First-principles data

1. Cs2IrBr4Cl2 (I4/mmm): r²SCAN+rVV10 shortest Ir–Cl bond length 2.35 angstrom, shortest Ir–Br bond length 2.48 angstrom, shortest Cs–Cl bond length 3.65 angstrom
2. TiV2S4 (C2/m): r2SCAN Ti 3d projected DOS at the Fermi level (states/eV per Ti atom) 0.20, V 3d projected DOS at the Fermi level (states/eV per V atom) 0.51, S 3p projected DOS at the Fermi level (states/eV per S atom) 0.041
3. ZrNiGe (P4/nmm): r2SCAN length of lattice vector a 3.840 angstrom, length of lattice vector c 6.422 angstrom, calculated density 7.805 g/cc, ⟨d_NN⟩ 2.556 angstrom
4. Ca3Rh8In (R3m): r2SCAN ρ × λ (worst axis) 12.2 ×10⁻¹⁶ Ω m²
5. Sr2Ge2Se5 (P2_1/c), fluorine incorporated on the selenium sublattice (F(Se)), Wyckoff position 4e (0.32, 0.51, 0.29), at the chemical potential limit most favorable to the defect: r²SCAN+rVV10 with HSE06 band edges (remark: further charges may be stable) formation energy (charge +1, Fermi level at VBM) -0.26 eV, formation energy (charge -1, Fermi level at VBM) 2.89 eV
6. HfZrBi4 (P2/m): r²SCAN+rVV10 imaginary part of the interband dielectric function at 0.5 eV 13, imaginary part of the interband dielectric function at 0.75 eV 26, imaginary part of the interband dielectric function at 1 eV 20, imaginary part of the interband dielectric function at 1.25 eV 13, imaginary part of the interband dielectric function at 1.5 eV 20, imaginary part of the interband dielectric function at 2 eV 30
7. Sr3Zn8Ga3 (C2/m): r2SCAN number of electrons in occupied 3d states per Zn atom 10, centre of gravity of the occupied Zn 3d states with respect to the Fermi energy -7.50 eV, number of electrons in occupied 4s states per Ga atom 1.6, centre of gravity of the occupied Ga 4s states with respect to the Fermi energy -6.20 eV, number of electrons in occupied 4p states per Ga atom 3.4, centre of gravity of the occupied Ga 4p states with respect to the Fermi energy -2.23 eV
8. AgCdZnAlTe4 (I-4): r2SCAN magnetic moment 0.00 μB/atom
9. Sc3Ir2Cu (P4/mmm): r2SCAN imaginary part of the interband dielectric function at 0.5 eV 35, imaginary part of the interband dielectric function at 0.75 eV 35, imaginary part of the interband dielectric function at 1 eV 47, imaginary part of the interband dielectric function at 1.25 eV 34, imaginary part of the interband dielectric function at 1.5 eV 25, imaginary part of the interband dielectric function at 2 eV 12
10. Rb2SbB3O8 (P2_1/c): r²SCAN shifted to the HSE06 gap direct absorption onset at α = 1 μm⁻¹ 5.99 eV, computed absorption threshold measured from the band-gap energy 0.32 eV, direct absorption onset at α = 10 μm⁻¹ 6.60 eV, direct optical absorption coefficient α at λ = 589 nm 0.00 per μm, ideal solar cell efficiency η (thickness L = 0.5 μm, direct absorption) 0.0 %
11. Na8Cu5O10 (Cm): r2SCAN E above hull 0.0 meV per atom, energy of cohesion 3.68 eV per atom, calculated density 3.67 g/cc
12. cubic double perovskite Ba2ZnUO6: r2SCAN C11 172 GPa, C12 97.8 GPa, C44 62.2 GPa
13. ZrPt (Pmma), using the TiPt cell parameters: PET-OMat-S (machine-learned potential) lowest optical-branch frequency at the BZ center (negative for an imaginary mode) 88.48 cm^-1
14. anti-K2NiF4-type Ca4Sb2O, electron carriers: r²SCAN + SOC highest power factor normalised by the relaxation time at 600 K with a Seebeck coefficient of magnitude no less than 100 microvolts per K 7.5 ×10¹⁰ W/(m K² s), highest power factor normalised by the relaxation time at 900 K with a Seebeck coefficient of magnitude no less than 100 microvolts per K 16 ×10¹⁰ W/(m K² s)
15. Hf2ZrCo (Cmcm): r2SCAN V_zz at the Hf nucleus -4.91 ×10²¹ V/m², Hf quadrupolar asymmetry parameter η_Q 0.35, magnitude of C_Q(Hf) 400 MHz, highest zero-field quadrupole resonance frequency of the Hf nuclei 84.7 MHz, V_zz at the Zr nucleus 4.37 ×10²¹ V/m², Zr quadrupolar asymmetry parameter η_Q 0.11
16. Cu2Zn2Ge (P-3m1): MACE-MPA-0 (machine-learned potential) G_H 26.46 GPa, isotropic Young's modulus in the Voigt–Reuss–Hill (VRH) scheme 72.08 GPa, c11 131.4 GPa, c12 76.73 GPa, c13 51.39 GPa, c33 160.2 GPa
17. CrRu4Al3 (I4/mmm): r2SCAN Fermi-level density of states 0.45 per eV per atom
18. Ba2ZnWO6 (Fm-3m): PET-OMAD-S (machine-learned potential) incompressibility 135 GPa
19. LaAl8 (I4/mmm): r2SCAN incompressibility 66 GPa
20. YAuOS (Cmme), (001) plane strained biaxially by -1%: r2SCAN electron band mass 2.40 m₀
21. La2PtTe (R-3m): r²SCAN+rVV10 Re(ε) at 633 nm 3.0, ε_2 at 633 nm 3.9
22. SnV5(PO4)6 (P1): HSE06 computed electronic band gap 0.18 eV
23. Pt2S3 (R-3m): r²SCAN+rVV10 optical reflectivity R at 450 nm 48 %, optical reflectivity R at 550 nm 50 %, optical reflectivity R at 633 nm 49 %, optical reflectivity R at 650 nm 48 %
24. In2GeSe4 (C2/m): HSE06 computed smallest direct gap 0.93 eV, computed fundamental gap including spin–orbit effects 0.54 eV
25. C12H15ClO3 (P2_1): r²SCAN+rVV10 avg. Bader charge (C) 0.23 e, avg. Bader charge (H) 0.08 e, avg. Bader charge (O) -1.23 e, avg. Bader charge (Cl) -0.24 e
26. Ca4Mg4Fe3H22 (P-43m): r2SCAN V_zz at the Ca nucleus 0.46 ×10²¹ V/m², Ca quadrupolar asymmetry parameter η_Q 0.00, magnitude of C_Q(Ca) 0.457 MHz, highest zero-field quadrupole resonance frequency of the Ca nuclei 0.098 MHz, V_zz at the Mg nucleus -0.93 ×10²¹ V/m², Mg quadrupolar asymmetry parameter η_Q 0.00
27. La2Si2O7 (P1), magnesium incorporated on the lanthanum sublattice (Mg(La)), Wyckoff position 1a at (0.06, 0.53, 0.48), chemical potentials most favourable to the defect: r²SCAN with HSE06 band edges (remark: further charges may be stable) defect formation enthalpy with the Fermi energy at midgap 0.48 eV
28. Ba5In4Bi5 (P4nc), inner-shell 3d electrons of Ba atoms, reference: barium, in space group 229: r2SCAN Fermi-level-referenced binding energy (BE) 779.85 eV, XPS binding energy shift -0.65 eV, initial-state CLS -1.11 eV, screening contribution to ΔE_B 0.46 eV
29. La3Rh9GeB2 (P-3m1): r2SCAN average Bader volume per La atom 19.2 Å3, average Bader volume per Rh atom 18.4 Å3, average Bader volume per Ge atom 13.5 Å3, average Bader volume per B atom 6.5 Å3
30. K(H2SeO3)(HSeO3) (P2_1/c): r²SCAN+rVV10 m_h at 13° to [100] 5.8 m₀, hole effective mass at 13° from the c* axis 15 m₀, hole effective mass along [010] 22 m₀
31. Ta3Ru (P4/mmm): PBEsol computed electronic band gap 0.00 eV
32. SnNbF7 (P2_1/m), electron carriers: r²SCAN + SOC (remark: The electrons are so heavy that they may hop rather than move in bands, which the calculation assumes) peak τ-scaled power factor σS²/τ at room temperature 9.2 ×10¹⁰ W/(m K² s), peak τ-scaled power factor σS²/τ at 600 K 9.2 ×10¹⁰ W/(m K² s), peak τ-scaled power factor σS²/τ at 900 K 7.3 ×10¹⁰ W/(m K² s)